Simulation summary

crystal, symmetry, case, measured, method, remark, result
hexagonal TaS2 (0001) on hexagonal MoTe2 (0001), -, -, -, r2SCAN+rVV10, this method failed a lab check: work of separation, work of separation 0.348 J/m²
BaLa2Au, P4mm, -, -, HSE, -, lowest optical phonon at the zone centre (negative if imaginary) 44.05 cm⁻¹
Si (silicon), -, substitutional antimony dopant (Sb_Si), "Si (Fd-3m): defect level above the valence band 1.07 eV (for Sb, donor); Si (diamond, Fd-3m): defect level below the conduction band 0.039 eV (for Sb, donor)", HSE, further charges may be stable, transition level above valence band (+1/0) 1.12 eV; transition level below conduction band (+1/0) 0.03 eV
Hf2Zr3Fe2, No. 12, -, -, r²SCAN, -, net magnetic moment 0.00 μB per atom
Ca2P2S6, P21/c, electrons, -, HSE06 + spin-orbit coupling, -, highest power factor over relaxation time (300 K) 15 ×10¹⁰ W/(m K² s); highest power factor over relaxation time (600 K) 27 ×10¹⁰ W/(m K² s); highest power factor over relaxation time (900 K) 32 ×10¹⁰ W/(m K² s)
AgCrS2 (silver chromium disulfide), No. 160, "neutral missing silver atom (v_Ag), Ag-rich chemical potentials", -, r²SCAN, -, formation energy 0.70 eV
TaIrGe, No. 216, -, -, r²SCAN, -, distance to the next valence band 0.00 eV
Ba4SnTe5, No. 139, -, -, r2SCAN+rVV10, -, mean Bader basin volume (Ba) 29.2 Å³; mean Bader basin volume (Sn) 30.9 Å³; mean Bader basin volume (Te) 52.8 Å³